## GeS2 (space group I-42d), start: r²SCAN
derived from DFT (r2SCAN) results
band gap of the r2SCAN starting point for G0W0: 3.01 eV

## Ca₂O₄Zr (space group Pbam, no. 55)
derived from DFT (r2SCAN) results
band gap of the r2SCAN starting point for G0W0: 4.37 eV